Compound; Functional; Work of separation [J/m²]; Shortest distance across [Å]; Interface dipole [eV]
Fm-3m calcium oxide (100)/P-3m1 MgAl2C2 (10-11) interface, coincidence cell 2; r2SCAN+rVV10; 1.69; 1.86; -1.79